Simulation summary

## Tb3Ni6Ga2 in Im-3m, cubic
DFT-r2SCAN results
ρ(300 K): 130.5 μΩ-cm

## BaGeOF4 in Pbcm, orthorhombic
DFT-r2SCAN results
Pugh's ductility index (B/G): 2.52
longitudinal sound velocity: 4.48 km/s
v_t: 2.28 km/s
mean sound velocity v_m: 2.56 km/s
Debye temperature θ_D: 320 K
κ_min: 0.89 W m-1 K-1

## orthorhombic SmCrO3
r²SCAN+U results
net magnetisation without the 4f contribution: 0.00 μB per formula unit

## AlP0.4375Sb0.5625/In0.75Ga0.25As0.3125P0.6875 on AlP0.4375Sb0.5625(001)
HSE06 + spin-orbit coupling results
ΔE_v (AlP0.4375Sb0.5625 relative to In0.75Ga0.25As0.3125P0.6875): 0.219 eV
calculated E_g(AlP0.4375Sb0.5625): 1.398 eV
calculated E_g(In0.75Ga0.25As0.3125P0.6875): 1.137 eV

## Zn2GeSiP4 in I-4, Si vacancy
r²SCAN with HSE06 band edges results
charge-state transition level (2+/+) referenced to the VBM: 0.31 eV
charge-state transition level (2+/+) under the CBM: 1.57 eV
charge-state transition level (+/0) referenced to the VBM: 0.48 eV
charge-state transition level (+/0) under the CBM: 1.41 eV

## BiVO4(110) (C2/c) covered by CaNb2O4(011) (Pbcm)
r²SCAN+rVV10 results
work of interfacial separation: 1.82 J/m^2
smallest cross-interface atomic separation: 2.11 Å
interface dipole Δ: -0.131 eV

## SrLa2Ag2Al7 in C2/m, monoclinic, neutral point defect H_i, pure-element reservoirs, 36-atom supercell
OFR2 results
remark: doubtful: it includes the strain energy of another functional's geometry
formation energy E_f: 0.00 eV

## γ-Ge3N4 in Fd-3m, O on N's site, in equilibrium with the phases into which the crystal would decompose
r²SCAN with HSE06 band edges results
remark: further charges may be stable
charge-state +1 formation energy (E_F at the VB maximum): -1.46 eV
charge-state -1 formation energy (E_F at the VB maximum): 5.34 eV

## SrTeO4 in R-3m, rhombohedral
PBEsol+U results
calculated lowest direct band-gap energy E_dir: 1.364 eV

## Hf2Co3Zn2 in C2/m, monoclinic
DFT-r2SCAN results
resistivity–mean free path product along the worst axis: 30.8 ×10⁻¹⁶ Ω m²
transport spin polarization: 88 %

## Ca2TeH2 in I4/mmm, tetragonal
DFT-PBEsol results
E_form: -1.04 eV per atom

## Y2GeTaN5 in Cmc21, orthorhombic
DFT-r2SCAN results
remark: has imaginary modes
optical dielectric constant: 8.55
refraction index: 2.92
birefringence Δn: 0.365
below-gap reflectance: 0.240
α_el: 18.6 Å³ per formula unit
ω_LO,max: 866 cm-1

## Mg2CdZnS4 in I-42m, tetragonal, point defect Al_Zn
r²SCAN with HSE06 band edges results
charge-state transition level (+/0) referenced to the VBM: 3.40 eV
charge-state transition level (+/0) under the CBM: 0.06 eV

## W(110) on matlockite-type LaOBr(001)
r²SCAN+rVV10 with HSE06 band edges results
Schottky barrier Φ_n: 1.32 eV

## Sr2AuAs in Fm-3m, cubic
r²SCAN+rVV10 results
avg. on-site spring constant k of Sr: 63 N/m
avg. on-site spring constant k of Au: 30 N/m
avg. on-site spring constant k of As: 61 N/m

## Ti2Ni2In in P42/mnm, tetragonal
DFT-r2SCAN results
volumetric mass density: 7.40 g cm⁻³
signed distance to the hull of all other phases (positive above): -68 meV/atom
cohesion energy: 4.66 eV per atom
DOS at the Fermi level: 0.63 per eV per atom